{"compound": "LaMg2InSn", "space_group": "I4mm", "method": "r2SCAN", "imaginary dielectric function ε2 (interband only) at 3 eV": 14, "imaginary dielectric function ε2 (interband only) at 5 eV": 5.8}
{"compound": "LaIr2GaSn", "space_group": "P4/nmm", "method": "r2SCAN", "imaginary dielectric function ε2 (interband only) at 3 eV": 13, "imaginary dielectric function ε2 (interband only) at 5 eV": 8.0}
{"compound": "Ca3PtGa3Si2", "space_group": "P-62m", "method": "r2SCAN", "imaginary dielectric function ε2 (interband only) at 3 eV": 14, "imaginary dielectric function ε2 (interband only) at 5 eV": 8.1}
{"compound": "TmRu3B2", "space_group": "P6/mmm", "method": "r2SCAN", "imaginary dielectric function ε2 (interband only) at 3 eV": 15, "imaginary dielectric function ε2 (interband only) at 5 eV": 8.3}
{"compound": "La4Pd3Al", "space_group": "Pmm2", "method": "r2SCAN", "imaginary dielectric function ε2 (interband only) at 3 eV": 9.8, "imaginary dielectric function ε2 (interband only) at 5 eV": 6.1}
{"compound": "Ti3AlC", "space_group": "Cmcm", "method": "r2SCAN", "imaginary dielectric function ε2 (interband only) at 0.5 eV": 35, "imaginary dielectric function ε2 (interband only) at 0.75 eV": 19, "imaginary dielectric function ε2 (interband only) at 1 eV": 14, "imaginary dielectric function ε2 (interband only) at 1.25 eV": 19, "imaginary dielectric function ε2 (interband only) at 1.5 eV": 22, "imaginary dielectric function ε2 (interband only) at 2 eV": 19}
{"compound": "CaIr2B2", "space_group": "Fddd", "method": "r2SCAN", "imaginary dielectric function ε2 (interband only) at 0.5 eV": 22, "imaginary dielectric function ε2 (interband only) at 0.75 eV": 34, "imaginary dielectric function ε2 (interband only) at 1 eV": 21, "imaginary dielectric function ε2 (interband only) at 1.25 eV": 15, "imaginary dielectric function ε2 (interband only) at 1.5 eV": 18, "imaginary dielectric function ε2 (interband only) at 2 eV": 12}
{"compound": "Ru3CuGa4", "space_group": "Pmmm", "method": "r2SCAN", "imaginary dielectric function ε2 (interband only) at 0.5 eV": 21, "imaginary dielectric function ε2 (interband only) at 0.75 eV": 25, "imaginary dielectric function ε2 (interband only) at 1 eV": 23, "imaginary dielectric function ε2 (interband only) at 1.25 eV": 25, "imaginary dielectric function ε2 (interband only) at 1.5 eV": 25, "imaginary dielectric function ε2 (interband only) at 2 eV": 18}
{"compound": "Zr2ZnGa9", "space_group": "P4/mmm", "method": "r2SCAN", "imaginary dielectric function ε2 (interband only) at 0.5 eV": 146, "imaginary dielectric function ε2 (interband only) at 0.75 eV": 88, "imaginary dielectric function ε2 (interband only) at 1 eV": 54, "imaginary dielectric function ε2 (interband only) at 1.25 eV": 46, "imaginary dielectric function ε2 (interband only) at 1.5 eV": 41, "imaginary dielectric function ε2 (interband only) at 2 eV": 32}
{"compound": "Rh2IrGa3", "space_group": "P4/mmm", "method": "r2SCAN", "imaginary dielectric function ε2 (interband only) at 0.5 eV": 17, "imaginary dielectric function ε2 (interband only) at 0.75 eV": 19, "imaginary dielectric function ε2 (interband only) at 1 eV": 23, "imaginary dielectric function ε2 (interband only) at 1.25 eV": 22, "imaginary dielectric function ε2 (interband only) at 1.5 eV": 17, "imaginary dielectric function ε2 (interband only) at 2 eV": 15}
{"compound": "La4Co2Cu", "space_group": "Cmcm", "method": "r2SCAN", "imaginary dielectric function ε2 (interband only) at 3 eV": 12, "imaginary dielectric function ε2 (interband only) at 5 eV": 4.3}
{"compound": "La4P2SeBr", "space_group": "P2/m", "method": "r2SCAN+rVV10", "imaginary dielectric function ε2 (interband only) at 0.5 eV": 29, "imaginary dielectric function ε2 (interband only) at 0.75 eV": 16, "imaginary dielectric function ε2 (interband only) at 1 eV": 16, "imaginary dielectric function ε2 (interband only) at 1.25 eV": 5.7, "imaginary dielectric function ε2 (interband only) at 1.5 eV": 2.8, "imaginary dielectric function ε2 (interband only) at 2 eV": 1.5}